Calculated properties

| crystal | space group | system | theory | remark | result |
|---|---|---|---|---|---|
| Pd2RhSc8 | C2/m | - | DFT-r2SCAN | - | 3d orbital population per Sc atom (occupied states) 1.8; centre of gravity of the occupied Sc 3d states with respect to the Fermi energy -1.40 eV; 4d orbital population per Rh atom (occupied states) 8.4; centre of gravity of the occupied Rh 4d states with respect to the Fermi energy -2.94 eV; 4d orbital population per Pd atom (occupied states) 9.2; centre of gravity of the occupied Pd 4d states with respect to the Fermi energy -3.65 eV |
| InNi2Y | P63/mmc | (10-10) surface, thickness t = 7.5 Å | r2SCAN+rVV10 | - | WF 3.63 eV |
| Br8H2NpTl | P-1 | - | r2SCAN+rVV10 | - | average QTAIM atomic volume of Tl 33.1 Å3; average QTAIM atomic volume of Np 18.4 Å3; average QTAIM atomic volume of H 5.5 Å3; average QTAIM atomic volume of Br 38.7 Å3 |
| AgZnPO4 | P21/c | Sr on Ag's site, in the growth that favours it most | r2SCAN with HSE06 band edges | - | energy of formation for net charge +1 with the electron chemical potential at the VBM -0.36 eV; energy of formation for net charge -1 with the electron chemical potential at the VBM 5.69 eV |
| CaGeF6 | Fm-3m | - | DFT-r2SCAN | - | min. optical phonon freq. at Γ (imag. as negative) -35.25 1/cm; average electronic part of the relative permittivity 1.840; static refractive index n(0) averaged over directions 1.357; birefringence (ne − no) 0.000 |
| Cr3Se4 | R-3 | - | SevenNet-0 (machine-learned potential) | - | formation energy per atom -0.48 eV/atom |
| B6Ba6O18SrZr | R-3 | La incorporated on the Sr sublattice (La_Sr) | r2SCAN with HSE06 band edges | further charges may be stable | no. of unpaired e⁻ (charge +1) 0.00; no. of unpaired e⁻ (charge 0) 1 |
| CdGaSbTe | R3m | - | DFT-r2SCAN | - | rms displacement of Te along one axis at 0 K 4.2 pm; rms displacement of Te along one axis at room temperature 12.8 pm |
| NaUBr5 | C2/c | - | r2SCAN+U | - | EFG Vzz (Na) -0.62 ×10²¹ V/m²; asymmetry parameter η of the Na EFG tensor 0.98; magnitude of the Na quadrupole coupling constant 1.56 MHz; highest pure quadrupole resonance frequency of sodium 0.894 MHz |
| ordered Mg0.5Zn0.5S | I-42d | - | DFT-r2SCAN | signs depend on the cell's orientation | electronic term of the EO tensor element r41 -0.89 pm/V; electronic term of the EO tensor element r63 -0.91 pm/V |
| MnCo2Pb | Fm-3m | - | DFT-PBEsol | - | volume 13.5 Å^3/atom |
| NASICON-type O24P6PbTi4 | - | - | DFT-r2SCAN | - | n-type DOS effective mass 23 m0; conduction-band effective DOS at room temperature 2.7e+21 cm⁻³; energy difference between the first and second conduction bands 0.00 eV; effective mass (holes) 12 m0; m*_DOS,h 15 m0; hole effective density of states (Nv) at room temperature 1.5e+21 cm⁻³ |
| Ag2LaPb2 | I4/mmm | - | SCAN+rVV10 | - | formation energy per atom -0.36 eV/atom |
| melilite-type CoK2O7V2 | - | temp. 300 K | r2SCAN+U | - | median group velocity of heat-carrying phonons along the direction of lowest thermal conductivity 1.5 km/s |
| C13H21BrMgO | P-1 | - | r2SCAN+rVV10 | - | ΔE_hull 152 meV atom⁻¹; crystal binding energy relative to isolated atoms 4.42 eV/atom; ρ 1.44 g/cm^3 |
| LaYGaZn | F-43m | - | DFT-HSE06 | - | volume 25.0 Å^3/atom |
| Ac3K3NpO8 | R-3m | - | DFT-r2SCAN | - | μ0M 0.11 T |
| IrP4Rh3Y2 | P-4m2 | - | DFT-r2SCAN | - | average partial charge on yttrium by Bader partitioning 1.78 e; average partial charge on rhodium by Bader partitioning -0.48 e; average partial charge on iridium by Bader partitioning -0.63 e; average partial charge on phosphorus by Bader partitioning -0.37 e |
| Cu2HgS4Sn | I-42m | - | DFT-r2SCAN | - | root mean square atomic displacement (Cu, ∥ c, 298 K) 0.140 Å; u_rms of Cu perpendicular to c at 298 K 0.132 Å; root mean square atomic displacement (Hg, ∥ c, 298 K) 0.144 Å; u_rms of Hg perpendicular to c at 298 K 0.145 Å; root mean square atomic displacement (Sn, ∥ c, 298 K) 0.095 Å; u_rms of Sn perpendicular to c at 298 K 0.097 Å |
| PtSnZr | F-43m | - | DFT-r2SCAN | - | largest squared electromechanical coupling factor for thickness-shear vibration 0.0 %; largest thin-film piezoelectric coefficient e31,f 0.02 C/m2; maximum harvesting FOM (e31,f)²/(ε_0ε_r) 0 GPa |
| AsIn7N2P4 | R3m | -2.25% [11-20] uniaxial strain, lateral dimensions fixed | PET-MAD-S 1.6 (machine-learned potential) | without LO-TO splitting | highest optical phonon frequency at Γ 539 1/cm |
| Nb2PtS4Se2 | C2/m | - | r2SCAN+rVV10 | - | real part of the relative permittivity at 633 nm 12; Im(ε) at 633 nm 5.6 |
| Bi2Te | P-3m1 | - | r2SCAN+rVV10 | - | D(EF) with spin-orbit interaction 0.06 per eV per atom |
| NiSn8Y4 | Pmm2 | - | DFT-r2SCAN | - | D(EF) with spin-orbit interaction 0.33 per eV per atom |